Computed values

r2SCAN meta-GGA gives HfTiNbRh [P4mm] a unit cell volume of 68.92 Å³ and a number of formula units Z of 1. r2SCAN meta-GGA gives orthorhombic VAl [Cmmm] a unit cell volume (4 atoms) of 58.12 Å³. GGA-PBEsol predicts that orthorhombic BaCuAs [Cmcm] has a unit cell volume (12 atoms) of 344.6 Å³. GGA-PBE gives orthorhombic Ga2Al2Sb3As [Fmm2] a unit cell volume (32 atoms) of 906.7 Å³. DFT-LDA gives hexagonal BaAu2Cu3 [P6/mmm] a unit cell volume of 107.7 Å³ and a number of formula units Z of 1. GGA-PBEsol predicts that monoclinic LiTlHgTe2 [C2/m] has a unit cell volume of 593.4 Å³ and a number of formula units Z of 4. r2SCAN+D4 gives monoclinic vanadium pentoxide (V2O5) [Cc] a unit cell volume of 365.1 Å³ and a number of atoms in the cell of 28. GGA-PBE gives orthorhombic PZT 50/50 (Pb2ZrTiO6) [Pmm2] a unit cell volume (10 atoms) of 143.4 Å³. GGA-PBEsol gives triclinic VSb3O7 [P-1] a unit cell volume of 679.4 Å³, a number of formula units Z of 4 and a volume per atom of 15.44 Å³. r2SCAN+rVV10 predicts that triclinic C12H14N2O5 [P-1] has a unit cell volume (Z = 2) of 576.2 Å³. r2SCAN meta-GGA predicts that tetragonal ScZr4TiPb4 [P4/m] has a unit cell volume (10 atoms) of 235.4 Å³. r2SCAN+rVV10 gives cubic ordered ZnSe0.75S0.25 [P-43m] a unit cell volume of 173.0 Å³ and a number of atoms in the cell of 8. HSE06 hybrid DFT predicts that monoclinic Rb3In2I5 [C2/m] has a unit cell volume (Z = 2) of 967.1 Å³. r2SCAN meta-GGA predicts that cubic BaPaOs2 [Fm-3m] has a unit cell volume of 353.4 Å³ and a number of formula units Z of 4. r2SCAN meta-GGA gives orthorhombic BaAc2Al2TiO9 [Cmmm] a unit cell volume (Z = 2) of 358.5 Å³. SevenNet-l3i5 (machine-learned potential) gives orthorhombic IrNi5 [Cmmm] a unit cell volume of 136.8 Å³ and a number of formula units Z of 2.